DFT results

Q: What does r²SCAN give for NaGeO5P (Pna2_1, No. 33)?
A: The volume of the conventional unit cell is 762.9 Å³ and the number of atoms in the cell is 64.

Task: estimate the r2SCAN0 result for CaBeF4 (Cmcm).
Answer: volume of the conventional unit cell 282.5 Å³, number of formula units Z 4 and volume per atom 11.77 Å³

Task: estimate the r²SCAN result for Al2Au5 (C2/c, No. 15).
Answer: volume of the conventional unit cell 481.9 Å³, number of atoms in the cell 28 and volume per atom 17.21 Å³

Q: What does PET-MAD-S 1.6 (machine-learned potential) give for In3BN4 (Imm2, No. 44)?
A: The volume of the conventional unit cell (Z = 2) is 213.6 Å³ and the volume per atom is 13.35 Å³.

Q: What does MACE-MPA-0+D3(BJ) (machine-learned potential) give for SbCr2AlO6 (R3, No. 146)?
A: The volume of the conventional unit cell (hexagonal axes) is 326.3 Å³ and the number of atoms in the cell is 30.

Task: estimate the SOGGA11 result for BeSiP2 (Pmn2_1, No. 31).
Answer: volume of the conventional unit cell 132.3 Å³ and number of formula units Z 2

Task: estimate the PET-OMat-S (machine-learned potential) result for NaBa4B3N6 (Im-3m).
Answer: volume of the conventional unit cell 510.3 Å³ and number of atoms in the cell 28

Q: What does rVV10 give for BiSb3SeTe5 (Cm)?
A: The volume of the conventional unit cell (20 atoms) is 674.5 Å³ and the volume per atom is 33.72 Å³.

Q: What does r2SCAN+rVV10 give for Cu3NaS2 (R-3m, No. 166)?
A: The volume of the conventional unit cell (hexagonal axes, Z = 3) is 372.2 Å³.

Q: What does LDA give for hexagonal-diamond Ge?
A: The volume of the conventional unit cell (4 atoms) is 90.35 Å³.

Q: What does r²SCAN give for InAl4P5 (I-4)?
A: The volume of the conventional unit cell (20 atoms) is 429.1 Å³ and the volume per atom is 21.45 Å³.

Task: estimate the r²SCAN result for IrFeBa3O7 (I4mm, No. 107).
Answer: volume of the conventional unit cell 342.5 Å³ and number of atoms in the cell 24

Q: What does EAM (force field) give for AuAgPt8 (P2/m, No. 10)?
A: The volume of the conventional unit cell is 153.4 Å³, the number of formula units Z is 1 and the volume per atom is 15.34 Å³.

Q: What does HSE give for Ir2Ti2Y (I4/mmm, No. 139)?
A: The volume of the conventional unit cell is 190.6 Å³ and the number of formula units Z is 2.

Task: estimate the HSE result for ordered Nb0.5Ta0.5Al5 (P312, No. 149).
Answer: volume of the conventional unit cell (12 atoms) 193.2 Å³

Task: estimate the r²SCAN result for ordered In0.8Ga0.2P (I-4, No. 82).
Answer: volume of the conventional unit cell 490.3 Å³ and number of atoms in the cell 20